DFT results

N on the Al site ($\mathrm{N_{Al}}$) in Al$_{17}$O$_{21}$N$_{3}$ in #1 (site 1a at 0.74 0.37 0.51) was studied in HSE (remark: further charges may be stable), where its charge-state transition level (3-/2-) referenced to the VBM equals 3.67 eV, its charge-state transition level (3-/2-) under the CBM equals 2.19 eV, its charge-state transition level (4-/3-) referenced to the VBM equals 5.48 eV and its charge-state transition level (4-/3-) under the CBM equals 0.38 eV.
Interstitial H in amorphous SiO2 (mean over sites) was studied in r²SCAN (remark: the same calculation in HSE06 failed its lab check; a learned potential made the glass), where its charge-state transition level (0/+) referenced to the VBM equals 4.12 eV, its charge-state transition level (-/0) referenced to the VBM equals 3.24 eV and its charge-state transition level (-/+) referenced to the VBM equals 3.68 eV.
Within r²SCAN with HSE06 band edges, N on the O site ($\mathrm{N_{O}}$) in SbO$_{2}$F in #9 (site 4a at 0.24 0.38 0.26) is found to have a charge-state transition level (2+/3+) referenced to the VBM of 1.07 eV, a charge-state transition level (2+/3+) under the CBM of 2.16 eV, a charge-state transition level (-/0) referenced to the VBM of 3.09 eV and a charge-state transition level (-/0) under the CBM of 0.14 eV.
Within r²SCAN with HSE06 band edges, a Cd vacancy ($\mathrm{V_{Cd}}$) in Cd$_{2}$OSe in #122 (remark: further charges may be stable) is found to have a charge-state transition level (2+/4+) referenced to the VBM of 0.17 eV, a charge-state transition level (2+/4+) under the CBM of 0.67 eV, a charge-state transition level (0/2+) referenced to the VBM of 0.74 eV and a charge-state transition level (0/2+) under the CBM of 0.10 eV.
Within HSE, Si on the Ga site ($\mathrm{Si_{Ga}}$) in Ga$_{2}$GeTe in #122 is found to have a charge-state transition level (0/+) referenced to the VBM of 1.13 eV and a charge-state transition level (0/+) under the CBM of 0.00 eV.
Within HSE, interstitial Cd in CdZnSe2 in Pmn21 (remark: further charges may be stable) is found to have a charge-state transition level (+/2+) referenced to the VBM of 1.47 eV, a charge-state transition level (+/2+) under the CBM of 0.38 eV, a charge-state transition level (0/+) referenced to the VBM of 1.74 eV and a charge-state transition level (0/+) under the CBM of 0.11 eV.
Within HSE, N on the O site ($\mathrm{N_{O}}$) in (H$_{3}$O)LiSO$_{4}$ in #33 (site 4a at 0.01 0.3 0.47) is found to have a charge-state transition level (0/+) referenced to the VBM of 2.10 eV, a charge-state transition level (0/+) under the CBM of 5.59 eV, a charge-state transition level (-/0) referenced to the VBM of 2.13 eV and a charge-state transition level (-/0) under the CBM of 5.56 eV.
Within r²SCAN with HSE06 band edges, a Mo interstitial defect ($\mathrm{Mo_{i}}$) in β-Ga$_{2}$O$_{3}$ (remark: further charges may be stable) is found to have a charge-state transition level (3+/4+) referenced to the VBM of 2.71 eV, a charge-state transition level (3+/4+) under the CBM of 1.46 eV, a charge-state transition level (2+/3+) referenced to the VBM of 2.77 eV and a charge-state transition level (2+/3+) under the CBM of 1.41 eV.